Computed values

yttrium iron phosphide (YFe₂P₂) (I4/mmm, no. 139) was studied in r²SCAN, where its imaginary part of the dielectric constant due to interband transitions at 3 eV equals 9.7 and its imaginary part of the dielectric constant due to interband transitions at 5 eV equals 11.

Within r²SCAN+rVV10, mercury niobium sulfide (HgNbS₄) (P1̄, no. 2) is found to have a nearest-neighbour spacing d(S–S) of 2.06 Å, a minimum Nb–S interatomic distance of 2.49 Å and a minimum Hg–S interatomic distance of 2.98 Å.

MgYZn₄ intermetallic (Immm, no. 71) was studied in HSE (remark: without LO-TO splitting), where its top zone-centre optical mode equals 223 cm-1.

sodium ytterbium bromide (Na₃YbBr₆) (C2, no. 5) was studied in r²SCAN+rVV10, where its volume per atom equals 29.6 Å³/atom.